According to r2SCAN+rVV10, Co1 F3 H1 (space group P21/c, monoclinic) has a sliding barrier ΔE_slide of 143.35 meV/Å^2 and a sliding barrier ΔE_slide (larger value if there are two inequivalent gaps) of 143.35 meV/Å^2. At the r2SCAN+rVV10 level, Ga2 Se3 (space group P-3m1, trigonal) shows a sliding barrier ΔE_slide of 3.01 meV/Å^2. At the r2SCAN+rVV10 level, Ta4Mo3Te14 (space group P-62c) shows a sliding barrier ΔE_slide of 1.37 meV/Å^2 and a sliding barrier ΔE_slide (larger value if there are two inequivalent gaps) of 1.37 meV/Å^2. At the optB86b-vdW level, As3 Ba2 La2 (space group R-3m, rhombohedral) shows a sliding barrier ΔE_slide of 0.46 meV/Å^2 and a sliding barrier ΔE_slide (larger value if there are two inequivalent gaps) of 0.46 meV/Å^2. At the optB88-vdW level, 1T-PtSe2 (space group P-3m1) shows a sliding barrier ΔE_slide of 6.27 meV/Å^2 and a sliding barrier ΔE_slide (larger value if there are two inequivalent gaps) of 6.27 meV/Å^2.